Calculated properties

DFT-PBEsol gives Y2Si2Se7 (space group C2/m) a unit cell volume (22 atoms) of 602.3 Å³.